Computed values

Within r²SCAN, helium at an interstitial site (He_i) in half-Heusler zirconium nickel stannide is found to have an interstitial helium binding energy of -1.48 eV, a V(host + one He atom) − V(host) of 3.9 Å3 and a net spin moment change of the simulation cell after inserting one helium atom of 0.00 Bohr magnetons.